First-principles data

At the LDA level, BN [P-6m2] (remark: doubtful: it includes the strain energy of another functional's geometry) shows a structural energy difference relative to the P63/mmc form of -2.17 meV/atom.